Calculated properties

Crystal; Symmetry; Functional; Result
T′-praseodymium cuprate (Pr2CuO4); -; r2SCAN; "heat capacity Cv at 50 K 25.2 J/(mol K); heat capacity Cv at 100 K 67.9 J/(mol K); heat capacity Cv at 200 K 122.5 J/(mol K); heat capacity Cv at 298 K 146.3 J/(mol K); heat capacity Cv at 600 K 166.6 J/(mol K); heat capacity Cv at 1000 K 171.5 J/(mol K)"
Li2NiSi; F-43m, #216; r2SCAN, harmonic; "first phonon band gap edge ratio from r2SCAN (upper/lower, 1 when there is no gap) 1.1; zero-point energy EZP from r2SCAN phonons 57.7 meV/atom; r2SCAN vibrational entropy at 298 K 82.0 J/(mol K); volumetric heat capacity at 298 K in the harmonic approximation (r2SCAN) 2.97 MJ/(m³·K)"
CaNi3Sn2; P63/mmc, #194; r2SCAN; "distance to the convex hull 50 meV/atom; cohesive energy (E_coh) 4.07 eV per atom; DOS(EF) 0.49 per eV per atom; Sommerfeld constant without mass enhancement 6.84 mJ/(mol K²); volumetric mass density 6.86 g/cm3; ΔEf with SOC -0.307 eV per atom"
Sn-doped Pd2Al (Sn on 2/8 Al sites); -; r2SCAN; "relative formation volume -7.72 %; enthalpy of formation from the elements -0.767 eV/atom; E_hull (compound itself excluded from the hull) 0.0064 eV/atom"